DFT results

Calculations on Ca3AsHCl2 (space group P4/mmm) with r²SCAN yield an electronic permittivity by r2SCAN of 4.13. With r²SCAN, we obtain for behierite (tantalum orthoborate) an electronic permittivity by r2SCAN of 4.78. Calculations on Na2TeO3 (space group P21/c) with r²SCAN yield an electronic permittivity by r2SCAN of 3.38.